Simulation summary

Task: estimate the r2SCAN result for rhombohedral TaCrZn (R-3m, rhombohedral).
Answer: average Bader volume of Ta 16.8 Å³, average Bader volume of Cr 12.6 Å³ and average Bader volume of Zn 13.8 Å³

Q: What does r²SCAN+rVV10 give for triclinic C10H10S8 (P-1, triclinic)?
A: The average Bader volume of C is 10.0 Å³, the average Bader volume of H is 6.5 Å³ and the average Bader volume of S is 25.3 Å³.

Task: estimate the r2SCAN result for triclinic CaAu6Zn3 (P1, triclinic).
Answer: average Bader volume of Ca 14.3 Å³, average Bader volume of Au 21.8 Å³ and average Bader volume of Zn 13.5 Å³

Q: What does r²SCAN+rVV10 give for Hg3ReF6 (C2/m)?
A: The average Bader volume of Hg is 22.6 Å³, the average Bader volume of Re is 10.1 Å³ and the average Bader volume of F is 14.2 Å³.

Q: What does r²SCAN+rVV10 give for RbTe6 (C2/c)?
A: The average Bader volume of Rb is 27.0 Å³ and the average Bader volume of Te is 37.3 Å³.

Task: estimate the r2SCAN result for Ba3Bi2TeO9 (P-3c1).
Answer: average Bader volume of Ba 24.0 Å³, average Bader volume of Bi 17.2 Å³, average Bader volume of Te 8.6 Å³ and average Bader volume of O 14.7 Å³

Q: What does r2SCAN give for hexagonal YSc6Hf2 (P-6m2, hexagonal)?
A: The average Bader volume of Y is 28.4 Å³, the average Bader volume of Sc is 20.8 Å³ and the average Bader volume of Hf is 34.5 Å³.

Task: estimate the r2SCAN result for orthorhombic Hf2Rh5As (Pbam, orthorhombic).
Answer: average Bader volume of Hf 11.8 Å³, average Bader volume of Rh 16.5 Å³ and average Bader volume of As 14.9 Å³